First-principles data

tetragonal Hf₂RhCu in No. 123 by DFT (r2SCAN) → zz component of the Hf electric-field-gradient tensor in its principal axis system -1.14 ×10²¹ V/m², EFG asymmetry parameter η at the Hf site 0.00, Hf quadrupolar coupling constant C_Q (absolute value) 92.8 MHz, highest nuclear quadrupole resonance frequency of hafnium 19.9 MHz, zz component of the Rh electric-field-gradient tensor in its principal axis system -3.46 ×10²¹ V/m², EFG asymmetry parameter η at the Rh site 0.00